First-principles data

Calculations on a S-site vacancy in zinc-blende CdS (space group F-43m) with r²SCAN with HSE06 band edges yield a ZPL energy for electron capture by the +1 charge state of 1.28 eV, an average phonon energy ⟨ħω⟩ for electron trapping at a defect of charge +1 of 9 meV and a classical CC-diagram barrier to nonradiative electron trapping by a defect of charge +1 of 0.01 eV.
With r²SCAN with HSE06 band edges, we obtain for interstitial As in chalcopyrite MgSiAs2 (space group I-42d) a ZPL position for hole capture by a center of charge -1 of 0.97 eV, an E_rel (h⁺ capture at q = -1) of 0.24 eV, an avg. phonon energy (h⁺ capture at q = -1) of 28 meV, a lower limit on the Huang–Rhys factor for hole capture by a center of charge -1 of 8.6, a classical nonradiative hole-trapping barrier (defect charge -1 before capture) of 0.55 eV and a free-to-bound emission peak (radiative hole capture, initial q = -1) of 0.73 eV.
With r²SCAN with HSE06 band edges, we obtain for an O-site vacancy in Ba3CdTa2O9 (space group P-3m1) (site 6i at 0.18 0.82 0.69) (remark: further charges may be stable) a ZPL position for hole capture by a center of charge 0 of 3.34 eV, an E_rel (h⁺ capture at q = 0) of 1.29 eV, an avg. phonon energy (h⁺ capture at q = 0) of 44 meV, a lower limit on the Huang–Rhys factor for hole capture by a center of charge 0 of 29.2, a classical nonradiative hole-trapping barrier (defect charge 0 before capture) of 0.81 eV and a free-to-bound emission peak (radiative hole capture, initial q = 0) of 2.04 eV.
Calculations on a Nb atom occupying a Hf lattice site in ordered BaHf0.5Ti0.5O3 (space group P4mm) with r²SCAN with HSE06 band edges yield a ZPL position for hole capture by a center of charge 0 of 3.51 eV, an E_rel (h⁺ capture at q = 0) of 0.42 eV, an avg. phonon energy (h⁺ capture at q = 0) of 68 meV, a lower limit on the Huang–Rhys factor for hole capture by a center of charge 0 of 6.2 and a free-to-bound emission peak (radiative hole capture, initial q = 0) of 3.09 eV.
With r²SCAN with HSE06 band edges, we obtain for antisite vanadium on the In sublattice in CrVO4-type InVO4 a ZPL position for hole capture by a center of charge 0 of 2.53 eV, an E_rel (h⁺ capture at q = 0) of 0.60 eV, an avg. phonon energy (h⁺ capture at q = 0) of 94 meV and a free-to-bound emission peak (radiative hole capture, initial q = 0) of 1.93 eV.
Calculations on an O self-interstitial in MgNb2O6 (space group Pbcn) with r²SCAN with HSE06 band edges yield a ZPL energy for electron capture by the +1 charge state of 3.68 eV, a Franck-Condon shift dFC for capture of an electron by a center of charge +1 of 1.23 eV, an average phonon energy ⟨ħω⟩ for electron trapping at a defect of charge +1 of 72 meV, a lower limit on the Huang–Rhys factor for electron capture by a center of charge +1 of 17.1, a classical CC-diagram barrier to nonradiative electron trapping by a defect of charge +1 of 1.23 eV and an emission peak energy for radiative electron capture in charge state +1 of 2.45 eV.
Calculations on Li in an interstitial position in aragonite-type PbCO3 with r²SCAN with HSE06 band edges (remark: further charges may be stable) yield a ZPL position for hole capture by a center of charge 0 of 3.85 eV, an E_rel (h⁺ capture at q = 0) of 1.50 eV, an avg. phonon energy (h⁺ capture at q = 0) of 41 meV, a classical nonradiative hole-trapping barrier (defect charge 0 before capture) of 0.92 eV, a free-to-bound emission peak (radiative hole capture, initial q = 0) of 2.35 eV and an emission linewidth at 300 K for hole capture by the 0 charge state of 0.72 eV.
With HSE06, we obtain for a Mo atom occupying a Nb lattice site in R-Nb2O5 a ZPL position for hole capture by a center of charge 0 of 2.65 eV, an E_rel (h⁺ capture at q = 0) of 1.12 eV, an avg. phonon energy (h⁺ capture at q = 0) of 89 meV, a lower limit on the Huang–Rhys factor for hole capture by a center of charge 0 of 12.5, a classical nonradiative hole-trapping barrier (defect charge 0 before capture) of 0.53 eV and a free-to-bound emission peak (radiative hole capture, initial q = 0) of 1.54 eV.
With r²SCAN with HSE06 band edges, we obtain for a Cl atom occupying an O lattice site in Li3BO3 (space group P21/c) (site 4e at 0.14 0.17 0.72) a ZPL position for hole capture by a center of charge -1 of 4.52 eV, an E_rel (h⁺ capture at q = -1) of 1.96 eV, an avg. phonon energy (h⁺ capture at q = -1) of 101 meV, a lower limit on the Huang–Rhys factor for hole capture by a center of charge -1 of 19.4, a classical nonradiative hole-trapping barrier (defect charge -1 before capture) of 0.84 eV and a free-to-bound emission peak (radiative hole capture, initial q = -1) of 2.56 eV.
With r²SCAN with HSE06 band edges, we obtain for a Eu atom occupying a Na lattice site in Na4CdU3N8 (space group R-3m) (site 3a at 0 0 0) (remark: further charges may be stable) a ZPL energy for electron capture by the +2 charge state of 1.30 eV, a Franck-Condon shift dFC for capture of an electron by a center of charge +2 of 0.20 eV, an emission peak energy for radiative electron capture in charge state +2 of 1.10 eV and an emission linewidth at 300 K for electron capture by the +2 charge state of 0.24 eV.
Calculations on B on Se's site in 2H-WSe2 (space group P63/mmc) with HSE06 yield a ZPL energy for electron capture by the 0 charge state of 1.27 eV, a Franck-Condon shift dFC for capture of an electron by a center of charge 0 of 0.09 eV, an average phonon energy ⟨ħω⟩ for electron trapping at a defect of charge 0 of 49 meV, a lower limit on the Huang–Rhys factor for electron capture by a center of charge 0 of 1.9, a classical CC-diagram barrier to nonradiative electron trapping by a defect of charge 0 of 3.73 eV and an emission peak energy for radiative electron capture in charge state 0 of 1.18 eV.
Calculations on a N atom occupying an O lattice site in K2SrP4O12 (space group I-4) (site 8g at 0.05 0.8 0.57) with r²SCAN with HSE06 band edges yield a ZPL energy for electron capture by the 0 charge state of 4.78 eV, a Franck-Condon shift dFC for capture of an electron by a center of charge 0 of 1.53 eV, an average phonon energy ⟨ħω⟩ for electron trapping at a defect of charge 0 of 84 meV, a lower limit on the Huang–Rhys factor for electron capture by a center of charge 0 of 18.2, a classical CC-diagram barrier to nonradiative electron trapping by a defect of charge 0 of 1.73 eV and an emission peak energy for radiative electron capture in charge state 0 of 3.25 eV.
Calculations on a Ca-site vacancy in CaZnOS (space group P63mc) with r²SCAN with HSE06 band edges yield a ZPL energy for electron capture by the -1 charge state of 2.73 eV, a Franck-Condon shift dFC for capture of an electron by a center of charge -1 of 0.71 eV, an average phonon energy ⟨ħω⟩ for electron trapping at a defect of charge -1 of 37 meV, a lower limit on the Huang–Rhys factor for electron capture by a center of charge -1 of 19.2, a classical CC-diagram barrier to nonradiative electron trapping by a defect of charge -1 of 1.43 eV and an emission peak energy for radiative electron capture in charge state -1 of 2.01 eV.
Calculations on interstitial H in CsErZnSe3 (space group Cmcm) with r²SCAN+rVV10 with HSE06 band edges yield a ZPL energy for electron capture by the 0 charge state of 1.80 eV and a Franck-Condon shift dFC for capture of an electron by a center of charge 0 of 1.41 eV.
Calculations on a N atom occupying an O lattice site in TeSe3O (space group P1) (site 1a at 0.33 0.8 0.02) with r²SCAN+rVV10 with HSE06 band edges (remark: further charges may be stable) yield a ZPL energy for electron capture by the 0 charge state of 1.57 eV, a Franck-Condon shift dFC for capture of an electron by a center of charge 0 of 0.53 eV, an average phonon energy ⟨ħω⟩ for electron trapping at a defect of charge 0 of 16 meV, a lower limit on the Huang–Rhys factor for electron capture by a center of charge 0 of 33.5, a classical CC-diagram barrier to nonradiative electron trapping by a defect of charge 0 of 0.51 eV and an emission peak energy for radiative electron capture in charge state 0 of 1.04 eV.
Calculations on a Ge self-interstitial in GeTa2O6 (space group Cc) with r²SCAN with HSE06 band edges (remark: further charges may be stable) yield a ZPL energy for electron capture by the +4 charge state of 1.85 eV, a Franck-Condon shift dFC for capture of an electron by a center of charge +4 of 0.73 eV, an average phonon energy ⟨ħω⟩ for electron trapping at a defect of charge +4 of 59 meV, a lower limit on the Huang–Rhys factor for electron capture by a center of charge +4 of 12.2 and an emission peak energy for radiative electron capture in charge state +4 of 1.12 eV.
With r²SCAN with HSE06 band edges, we obtain for N on S's site in Sr2P2S6 (space group P21/c) (site 4e at 0.09 0.2 0.94) a ZPL energy for electron capture by the 0 charge state of 3.00 eV, a Franck-Condon shift dFC for capture of an electron by a center of charge 0 of 0.98 eV, an average phonon energy ⟨ħω⟩ for electron trapping at a defect of charge 0 of 47 meV, a classical CC-diagram barrier to nonradiative electron trapping by a defect of charge 0 of 1.05 eV, an emission peak energy for radiative electron capture in charge state 0 of 2.03 eV and an emission linewidth at 300 K for electron capture by the 0 charge state of 0.60 eV.
Calculations on Cu in an interstitial position in Bi2S6O21 (space group P-1) with r²SCAN+rVV10 with HSE06 band edges (remark: further charges may be stable) yield a ZPL position for hole capture by a center of charge -1 of 3.03 eV, an E_rel (h⁺ capture at q = -1) of 1.23 eV, an avg. phonon energy (h⁺ capture at q = -1) of 55 meV, a classical nonradiative hole-trapping barrier (defect charge -1 before capture) of 0.66 eV, a free-to-bound emission peak (radiative hole capture, initial q = -1) of 1.80 eV and an emission linewidth at 300 K for hole capture by the -1 charge state of 0.69 eV.
With HSE06, we obtain for a Ni atom occupying a W lattice site in 2H-WS2 a ZPL energy for electron capture by the 0 charge state of 0.92 eV, a Franck-Condon shift dFC for capture of an electron by a center of charge 0 of 0.08 eV, an emission peak energy for radiative electron capture in charge state 0 of 0.85 eV and an emission linewidth at 300 K for electron capture by the 0 charge state of 0.15 eV.
With r²SCAN+rVV10 with HSE06 band edges, we obtain for Si vacancy in CsSmSiS4 (space group P212121) a ZPL position for hole capture by a center of charge -2 of 2.01 eV, an E_rel (h⁺ capture at q = -2) of 0.57 eV, an avg. phonon energy (h⁺ capture at q = -2) of 23 meV, a lower limit on the Huang–Rhys factor for hole capture by a center of charge -2 of 24.5, a classical nonradiative hole-trapping barrier (defect charge -2 before capture) of 0.92 eV and a free-to-bound emission peak (radiative hole capture, initial q = -2) of 1.44 eV.
Calculations on a Li atom occupying a Mg lattice site in MgBe2S3 (space group Cc) with r²SCAN with HSE06 band edges yield a ZPL energy for electron capture by the 0 charge state of 3.14 eV, a Franck-Condon shift dFC for capture of an electron by a center of charge 0 of 0.53 eV, an average phonon energy ⟨ħω⟩ for electron trapping at a defect of charge 0 of 50 meV, a lower limit on the Huang–Rhys factor for electron capture by a center of charge 0 of 10.5, a classical CC-diagram barrier to nonradiative electron trapping by a defect of charge 0 of 3.22 eV and an emission peak energy for radiative electron capture in charge state 0 of 2.61 eV.
With r²SCAN with HSE06 band edges, we obtain for a P-site vacancy in chalcopyrite ZnSnP2 (space group I-42d) a ZPL position for hole capture by a center of charge -1 of 0.93 eV, an E_rel (h⁺ capture at q = -1) of 0.19 eV, an avg. phonon energy (h⁺ capture at q = -1) of 22 meV, a lower limit on the Huang–Rhys factor for hole capture by a center of charge -1 of 8.6, a classical nonradiative hole-trapping barrier (defect charge -1 before capture) of 0.72 eV and a free-to-bound emission peak (radiative hole capture, initial q = -1) of 0.74 eV.
Calculations on antisite Te on the W sublattice in Bi2WO4(TeO3)2 (space group C2/c) with r²SCAN+rVV10 with HSE06 band edges yield a ZPL energy for electron capture by the +1 charge state of 3.50 eV, a Franck-Condon shift dFC for capture of an electron by a center of charge +1 of 1.12 eV, an average phonon energy ⟨ħω⟩ for electron trapping at a defect of charge +1 of 48 meV, a lower limit on the Huang–Rhys factor for electron capture by a center of charge +1 of 23.4, a classical CC-diagram barrier to nonradiative electron trapping by a defect of charge +1 of 1.28 eV and an emission peak energy for radiative electron capture in charge state +1 of 2.39 eV.
With r²SCAN with HSE06 band edges, we obtain for a N atom occupying an O lattice site in Ca2BiVO6 (space group Cmc21) (site 4a at 0 0.05 0.32) a ZPL energy for electron capture by the 0 charge state of 3.34 eV, a Franck-Condon shift dFC for capture of an electron by a center of charge 0 of 1.07 eV, an average phonon energy ⟨ħω⟩ for electron trapping at a defect of charge 0 of 69 meV, a lower limit on the Huang–Rhys factor for electron capture by a center of charge 0 of 15.4 and an emission peak energy for radiative electron capture in charge state 0 of 2.28 eV.
With r²SCAN+rVV10 with HSE06 band edges, we obtain for interstitial H in sulvanite-type Cu3VTe4 (space group P-43m) a ZPL position for hole capture by a center of charge 0 of 0.56 eV and an E_rel (h⁺ capture at q = 0) of 0.46 eV.
Calculations on an Ir atom occupying a Hf lattice site in o-HfO2 (space group Pca21) with HSE06 yield a ZPL energy for electron capture by the 0 charge state of 3.56 eV, a Franck-Condon shift dFC for capture of an electron by a center of charge 0 of 0.99 eV, an average phonon energy ⟨ħω⟩ for electron trapping at a defect of charge 0 of 72 meV, a lower limit on the Huang–Rhys factor for electron capture by a center of charge 0 of 13.7, a classical CC-diagram barrier to nonradiative electron trapping by a defect of charge 0 of 1.69 eV and an emission peak energy for radiative electron capture in charge state 0 of 2.58 eV.
Calculations on O on Sb's site in wurtzite GaSb (space group P63mc) with r²SCAN+rVV10 with HSE06 band edges (remark: further charges may be stable) yield a ZPL energy for electron capture by the +1 charge state of 0.52 eV, a Franck-Condon shift dFC for capture of an electron by a center of charge +1 of 0.21 eV, an average phonon energy ⟨ħω⟩ for electron trapping at a defect of charge +1 of 10 meV, a lower limit on the Huang–Rhys factor for electron capture by a center of charge +1 of 20.5, a classical CC-diagram barrier to nonradiative electron trapping by a defect of charge +1 of 0.11 eV and an emission peak energy for radiative electron capture in charge state +1 of 0.31 eV.
Calculations on antisite As on the Ga sublattice in CuAu-ordered Ga0.5Al0.5As (space group P-4m2) with HSE06 yield a ZPL position for hole capture by a center of charge 0 of 0.92 eV, an E_rel (h⁺ capture at q = 0) of 0.15 eV, an avg. phonon energy (h⁺ capture at q = 0) of 30 meV, a lower limit on the Huang–Rhys factor for hole capture by a center of charge 0 of 4.9, a classical nonradiative hole-trapping barrier (defect charge 0 before capture) of 1.03 eV and a free-to-bound emission peak (radiative hole capture, initial q = 0) of 0.78 eV.
With r²SCAN with HSE06 band edges, we obtain for antisite Na on the Er sublattice in NaErO2 (space group C2/c) (site 4e at 0 0.31 0.25) (remark: further charges may be stable) a ZPL energy for electron capture by the -1 charge state of 4.27 eV, a Franck-Condon shift dFC for capture of an electron by a center of charge -1 of 1.22 eV, an average phonon energy ⟨ħω⟩ for electron trapping at a defect of charge -1 of 41 meV, a lower limit on the Huang–Rhys factor for electron capture by a center of charge -1 of 29.4, a classical CC-diagram barrier to nonradiative electron trapping by a defect of charge -1 of 1.91 eV and an emission peak energy for radiative electron capture in charge state -1 of 3.05 eV.
Calculations on an As atom occupying a Se lattice site in AgInP2Se6 (space group P-31c) with r²SCAN+rVV10 with HSE06 band edges yield a ZPL position for hole capture by a center of charge -1 of 0.87 eV, an E_rel (h⁺ capture at q = -1) of 0.26 eV, an avg. phonon energy (h⁺ capture at q = -1) of 26 meV, a lower limit on the Huang–Rhys factor for hole capture by a center of charge -1 of 10.1, a classical nonradiative hole-trapping barrier (defect charge -1 before capture) of 0.36 eV and a free-to-bound emission peak (radiative hole capture, initial q = -1) of 0.61 eV.
Calculations on a Ge-site vacancy in BaGe2P2 (space group P42mc) (site 4e at 0.17 0.5 0.62) with r²SCAN with HSE06 band edges yield a ZPL energy for electron capture by the +1 charge state of 0.90 eV, a Franck-Condon shift dFC for capture of an electron by a center of charge +1 of 0.31 eV, an emission peak energy for radiative electron capture in charge state +1 of 0.60 eV and an emission linewidth at 300 K for electron capture by the +1 charge state of 0.30 eV.
With r²SCAN with HSE06 band edges, we obtain for a N-site vacancy in MgSnN2 (space group I-42d) a ZPL energy for electron capture by the +2 charge state of 1.92 eV, an average phonon energy ⟨ħω⟩ for electron trapping at a defect of charge +2 of 43 meV and an emission peak energy for radiative electron capture in charge state +2 of 1.48 eV.